We ran PBE on PdLaSi in No. 194 and found that its cell volume V is 135.8 Å³ and its number of formula units Z is 2. We ran PET-OMat-S (machine-learned potential) on LaF₃ (lanthanum trifluoride) in No. 221 and found that its unit cell volume is 102.8 Å³ and its number of atoms in the cell is 4. When perovskite MoCaO₃ is calculated with r2SCAN+U+rVV10, the cell volume (Z = 4) is 237.8 Å³. When CoNi4Pd3 in Cmmm is calculated with PBEsol, the cell volume V is 193.5 Å³ and the number of formula units Z is 2.